{"formula": "Hf₂N₄Sc₃", "sg": "C2/m, no. 12", "xc": "r²SCAN", "400–700 nm absorption cross section per volume of a sphere in water in the small-particle limit [μm²/μm³]": 26, "700–1350 nm absorption cross section per volume of a sphere in water in the small-particle limit [μm²/μm³]": 7.9}
{"formula": "As₂CuMgO₇", "sg": "P2₁/c, no. 14", "xc": "r²SCAN", "ΔEf [eV atom⁻¹]": -1.59}
{"formula": "AlGe₂LaO₉Sr₂", "sg": "Cmcm, no. 63", "xc": "AMSET (on r²SCAN's bands)", "electron mobility in the photodiode [cm2/V·s]": 32.6, "hole mobility in the photodiode [cm2/V·s]": 2.7}
{"formula": "BaCu₂O₂", "sg": "I4₁/amd, no. 141", "case": "uniaxial [100] strain of +2%, laterally clamped", "xc": "r²SCAN", "directionally averaged hole effective mass (harmonic mean) [m_e]": 0.993, "energy difference ΔE with respect to the unstrained lattice [meV per atom]": 1.743, "uniaxial stress (+ tensile, − compressive) [GPa]": 1.964}
{"formula": "CrH2", "sg": "I4/mmm", "xc": "r²SCAN", "average imaginary part of the interband relative permittivity (800–2500 nm)": 19}
{"formula": "Al₃Fe₂", "sg": "I4/mmm, no. 139", "xc": "r²SCAN", "net magnetic moment μ [μ_B/atom]": 0.00}
{"formula": "PdRh₄V₅", "sg": "P4/mmm, no. 123", "case": "Ti_V (site 1 of 3), dopant: Ti, 20%", "xc": "r²SCAN", "DOS near EF (about ±0.4 eV) [states/eV per atom]": 1.054}
{"formula": "Rb3YF6", "sg": "Fm-3m", "xc": "r²SCAN shifted to the HSE06 gap", "static refractive index n(0)": 1.40, "optical permittivity ε_opt": 1.97, "index of refraction n for 589 nm light": 1.41, "νd": 92, "direct-transition absorption onset at α = 1 × 10⁴ cm⁻¹ [eV]": 7.94, "theoretical energy difference ΔE (absorption onset minus band gap) [eV]": 0.07}
{"formula": "AlBaPdSi₂", "sg": "I-4m2, no. 119", "xc": "r²SCAN", "Ba 5d contribution to N(EF) in states per eV per Ba atom": 0.38, "Pd 4d contribution to N(EF) in states per eV per Pd atom": 0.21, "Al 3p contribution to N(EF) in states per eV per Al atom": 0.086, "Si 3p contribution to N(EF) in states per eV per Si atom": 0.26}
{"formula": "H2GaCl5", "sg": "P1", "xc": "PET-OMAD-S+D3(BJ) (machine-learned potential)", "bulk elastic modulus [GPa]": 7}
{"formula": "K3YSb2O6", "sg": "P-3m1", "xc": "r²SCAN", "theoretical direct band gap with SOC [eV]": 3.57}
{"formula": "magnesium(10-10) deposited on arsenic telluride (100)", "xc": "r²SCAN+rVV10", "shortest distance across the interface [Å]": 2.58, "dipole potential step across the interface [eV]": -0.689}
{"formula": "HfRb₃S₈Sc₃", "sg": "R-3m, no. 166", "xc": "r²SCAN+rVV10", "volume [A^3/atom]": 25.1}
{"formula": "F₆FeLiSr", "sg": "P2₁/c, no. 14", "xc": "r²SCAN+U", "B/G": 2.01, "compressional wave velocity [km/s]": 5.06, "transverse speed of sound [km/s]": 2.77, "average acoustic velocity [km/s]": 3.09, "θ_Debye [K]": 390, "minimum phonon thermal conductivity [W/m·K]": 1.1}
{"formula": "BeS₅Zn₄", "sg": "I-4m2, no. 119", "case": "electron carriers", "xc": "HSE06 + SOC", "Seebeck coefficient (1e+18 cm⁻³ doping, 900 K) [μV K⁻¹]": -466, "Seebeck coefficient (1e+19 cm⁻³ doping, 900 K) [μV K⁻¹]": -274, "Seebeck coefficient (1e+20 cm⁻³ doping, 900 K) [μV K⁻¹]": -128}
{"formula": "AgF₆Ti", "sg": "P-1, no. 2", "xc": "r²SCAN, by a search for non-collinear orders", "M_tot (noncollinear) [μB per formula unit]": 0.00}
{"formula": "Ba₂FePtZn₆", "sg": "Fm-3m, no. 225", "xc": "SevenNet-l3i5 (machine-learned potential)", "lowest optical phonon frequency at Γ (imaginary shown as negative) [cm-1]": -39.73}
{"formula": "BaNpO₆Sc", "sg": "P-31c, no. 163", "xc": "r²SCAN", "volume [A^3/atom]": 16.7}
{"formula": "elemental boron", "sg": "Pnnm, no. 58", "xc": "r²SCAN", "ΔEf [eV atom⁻¹]": 0.03, "observed": "B (amorphous): formation enthalpy 0.9 kcal/mol (298 K)"}
{"formula": "FMn₃O₅", "sg": "C2/m, no. 12", "xc": "HSE", "theoretical bandgap energy [eV]": 0.12}
{"formula": "MgO₆Si₂V", "sg": "C2/c, no. 15", "xc": "r²SCAN+U", "electron effective mass mn* (density of states) [m_e]": 0.46, "effective DOS Nc (T = 300 K) [cm⁻³]": 7.8e+18, "energy difference from the first conduction band to the next with the same spin [eV]": 1.60, "valence-band density-of-states effective mass [m_e]": 26, "valence band effective density of states Nv at 300 K [cm⁻³]": 3.3e+21, "energy separation to the next valence band of the same spin [eV]": 0.01}
{"formula": "Ag2ScInSe4", "sg": "I-4", "xc": "r²SCAN+rVV10", "conduction-band effective mass parallel to the ab plane [m_e]": 0.31, "electron effective mass me* along the c direction [m_e]": 0.38}
{"formula": "K3Na3SnBr8", "sg": "R-3m", "xc": "r²SCAN+rVV10", "ΔEf [eV atom⁻¹]": -1.66}
{"formula": "ScMnGa", "sg": "Imma", "xc": "r²SCAN", "density of states at the Fermi level [per eV per atom]": 0.66}
{"formula": "B₂CdTe₄", "sg": "I422, no. 97", "xc": "GGA-PBEsol", "volume [A^3/atom]": 24.5}
{"formula": "chromium ditelluride", "sg": "Cmce, no. 64", "xc": "r²SCAN+rVV10", "lightness (L*)": 66, "a*": -3, "CIE b*": -6, "colour coordinate C* (CIELAB)": 7}
{"formula": "SrSi7P10", "sg": "P1", "xc": "r²SCAN shifted to the HSE06 gap", "static refractive index n(0)": 3.17, "optical permittivity ε_opt": 10.1, "index of refraction n for 589 nm light": 3.62, "birefringence Δn at long wavelengths": 0.117, "optical birefringence at 589 nm": 0.174, "direct-transition absorption onset at α = 1 × 10⁴ cm⁻¹ [eV]": 1.70}
{"formula": "cobalt(II) hexafluoroantimonate", "sg": "P-1, no. 2", "case": "two-dimensional (2D) nanosheet, 1 monolayer", "xc": "r²SCAN+rVV10", "cleavage energy [J/m2]": 0.30}
{"formula": "Yb(IO₃)₃·2H₂O", "sg": "P-1, no. 2", "xc": "r²SCAN+rVV10", "elastic modulus c11 [GPa]": 99.7, "elastic modulus c12 [GPa]": 17.5, "elastic modulus c13 [GPa]": 24.7, "elastic modulus c22 [GPa]": 44.7, "elastic modulus c23 [GPa]": 13.2, "elastic modulus c33 [GPa]": 75.7}
{"formula": "N₄Ti₃Zr", "sg": "Cmmm, no. 65", "xc": "r²SCAN", "Zr 4d contribution to N(EF) in states per eV per Zr atom": 0.37, "Ti 3d contribution to N(EF) in states per eV per Ti atom": 0.82, "N 2p contribution to N(EF) in states per eV per N atom": 0.11}
{"formula": "Mg₄S₃Te₃Zn₂", "sg": "P3m1, no. 156", "case": "at p = 3 GPa", "xc": "HSE", "theoretical bandgap energy [eV]": 2.41}
{"formula": "AlV2O4", "sg": "I41/amd", "xc": "r²SCAN+U", "maximum altermagnetic spin splitting [eV]": 0.31, "average altermagnetic spin splitting [eV]": 0.068}